When cubic PdSbPo (P2<sub>1</sub>3) is calculated with r2SCAN+rVV10, the magnetic moment is 0.00 μB/formula unit.

When orthorhombic Li<sub>4</sub>CaEuGe<sub>2</sub> (Pmm2) is calculated with DFT-r2SCAN, the total spin moment is 0.00 μB/formula unit.

We ran DFT-r2SCAN on orthorhombic AgCo<sub>3</sub>O<sub>6</sub> (Cmcm) (remark: the magnetic order is undecided) and found that its total magnetic moment is 2.0 μB/formula unit.

We ran r2SCAN+D4 on cubic HgUO<sub>3</sub> (Pm-3m) and found that its total magnetic moment is 0.29 μB per formula unit.

When monoclinic Au<sub>2</sub>SbAsTe<sub>2</sub> (P2<sub>1</sub>/c) is calculated with DFT-r2SCAN, the net moment is 0.00 μB/formula unit.

We ran DFT-r2SCAN on trigonal ZrPd<sub>3</sub>In<sub>2</sub> (P-3m1) and found that its magnetic moment per formula unit is 0.00 μB.

We ran r2SCAN+rVV10 on tetragonal Li<sub>8</sub>InGa<sub>7</sub>Te<sub>16</sub> (P-4) and found that its total magnetic moment is 0.00 μB/formula unit.

When orthorhombic Y<sub>4</sub>O<sub>4</sub>S<sub>3</sub> (Amm2) is calculated with DFT-r2SCAN, the net moment is 0.00 μB/formula unit.

When NaNiInF6 (P321) is calculated with PBE+U, the total spin moment is 2.00 μB/formula unit.

We ran DFT-r2SCAN on orthorhombic RaPd<sub>3</sub> (Pnma) and found that its net moment is 0.00 μB/formula unit.

We ran r2SCAN+rVV10 on trigonal Ca<sub>2</sub>GeICl<sub>4</sub> (P-3m1) and found that its net magnetic moment is 0.00 μB per formula unit.

We ran DFT-r2SCAN on orthorhombic Ir<sub>6</sub>InSn<sub>2</sub>B<sub>3</sub> (Pmma) and found that its net moment is 0.00 μB/formula unit.

When rhombohedral CrRu<sub>2</sub>Si (R-3m) is calculated with optB86b-vdW, the magnetic moment is 0.00 μB/formula unit.

We ran DFT-r2SCAN on rhombohedral MoTcC<sub>2</sub> (R-3m) and found that its total magnetic moment is 0.00 μB/formula unit.

When cubic SmCd<sub>3</sub> (Pm-3m) is calculated with DFT-r2SCAN (remark: 4f moments left out), the total spin moment is 0.00 μB per formula unit.

When triclinic AgGa<sub>15</sub>Se<sub>40</sub> (P1) is calculated with r2SCAN+rVV10, the total moment μ<sub>tot</sub> is 0.00 μB per formula unit.

We ran DFT-r2SCAN on Ba4CaGe (Cm) (remark: the magnetic order is undecided) and found that its net moment is 0.49 μB/formula unit.

We ran r2SCAN+U on double perovskite Ca<sub>2</sub>MnReO<sub>6</sub> (remark: the magnetic order is undecided) and found that its total magnetic moment is 4.0 μB per formula unit.

When tetragonal Ta<sub>2</sub>WFe (P4/mmm) is calculated with TM, the total magnetic moment per formula unit is 0.72 μB.

When monoclinic CuNpSe<sub>2</sub> (P2<sub>1</sub>/c) is calculated with DFT-r2SCAN, the net magnetic moment is 4.0 μB/formula unit.

When Cs4Cu3AuTe14Se2 (P1) is calculated with r2SCAN+rVV10, the total moment μ<sub>tot</sub> is 0.00 μB per formula unit.

When cubic TaCoSi (F-43m) is calculated with DFT-r2SCAN, the total spin moment per formula unit is 0.00 μB.

We ran DFT-r2SCAN on hexagonal KNaCa<sub>2</sub>(BO<sub>3</sub>)<sub>2</sub> (P-6) and found that its total magnetic moment is 0.00 μB/formula unit.

We ran mBEEF on trigonal LaMnSbO<sub>6</sub> (P312) (remark: other calculations of this phase find no net moment) and found that its magnetic moment is 3.00 μB/formula unit.

We ran PBEsol+SOC on trigonal TiVHf<sub>2</sub>S<sub>8</sub> (P-3m1) (remark: another spin order may be lower) and found that its net magnetic moment per f.u. is 1.01 μ_B.

When hexagonal Ti<sub>3</sub>Co<sub>3</sub>GeSi<sub>2</sub> (P-6) is calculated with DFT-r2SCAN (remark: another spin order may be lower), the net moment per formula unit is 1.10 μB.

When Fe<sub>2</sub>AlB<sub>2</sub> MAB phase is calculated with WC, the magnetic moment is 2.60 μB per formula unit.

When tetragonal V<sub>2</sub>NiBeC<sub>2</sub> (P-4m2) is calculated with r2SCAN+rVV10, the magnetic moment is 0.00 μB/formula unit.

We ran HSE06+D3 on monoclinic Ag<sub>2</sub>ZnGeTe<sub>4</sub> (Pc) and found that its net magnetic moment is 0.00 μB per formula unit.

When hexagonal Co<sub>3</sub>H (P6<sub>3</sub>/mmc) is calculated with DFT-r2SCAN, the total magnetic moment per formula unit is 5.06 μB.

We ran r2SCAN+rVV10 on Li2PtSb2 (I41/amd) and found that its net moment is 0.00 μB/formula unit.

When tetragonal MnPt<sub>4</sub>Co<sub>5</sub> (P4/m) is calculated with DFT-r2SCAN (remark: another spin order may be lower), the net magnetic moment per f.u. is 14.92 μ_B.